C3O6N8 (P21212) | HSE06, on the structure from r²SCAN+rVV10, of the electrons alone, at long wavelengths | HSE06 refractive index 1.631 | HSE06-calculated refractive-index anisotropy Δn 0.129